{"compound": "orthorhombic YMo₂N₅", "space_group": "No. 59", "method": "PET-MAD, harmonic, on a structure that the potential relaxed and DFT didn't", "lowest optical phonon at Γ (negative if imaginary) by a learned potential [cm⁻¹]": 73, "highest phonon at Γ without the LO shift by a learned potential [cm⁻¹]": 975, "lowest phonon among the waves that double the cell (negative if imaginary) by a learned potential [cm⁻¹]": 41, "most imaginary phonon (negative, or 0 if there is none) by a learned potential [cm⁻¹]": 0, "top of the phonon spectrum by a learned potential [cm⁻¹]": 1015, "mean phonon frequency by a learned potential [cm⁻¹]": 399}
{"compound": "tetragonal YCdGa₃", "space_group": "No. 119", "system": "element: Y", "method": "a learned potential, harmonic, on a structure that the potential relaxed and DFT didn't", "lowest optical phonon at Γ (negative if imaginary) by a learned potential [cm⁻¹]": 43, "highest phonon at Γ without the LO shift by a learned potential [cm⁻¹]": 263, "lowest phonon among the waves that double the cell (negative if imaginary) by a learned potential [cm⁻¹]": 29, "most imaginary phonon (negative, or 0 if there is none) by a learned potential [cm⁻¹]": 0, "top of the phonon spectrum by a learned potential [cm⁻¹]": 265, "mean phonon frequency by a learned potential [cm⁻¹]": 125}
{"compound": "Sr2ZrNbO6", "space_group": "C2/m", "method": "a learned potential, harmonic, on a structure that the potential relaxed and DFT didn't", "lowest optical phonon at Γ (negative if imaginary) by a learned potential [cm⁻¹]": 67, "highest phonon at Γ without the LO shift by a learned potential [cm⁻¹]": 747, "lowest phonon among the waves that double the cell (negative if imaginary) by a learned potential [cm⁻¹]": -62, "most imaginary phonon (negative, or 0 if there is none) by a learned potential [cm⁻¹]": -62, "top of the phonon spectrum by a learned potential [cm⁻¹]": 747}